Calculated properties

Task: estimate the strained cells' levels (r²SCAN, without spin-orbit coupling) result for Bi2TeS2 (R-3m) (temperature: 600, bands: hse06, carriers: electrons, doping: 19).
Answer: deformation potential constant E1 for electrons 3.1 eV